BaRu2Ga2C [P4/mmm]
functional: r²SCAN
bulk modulus B: 108 GPa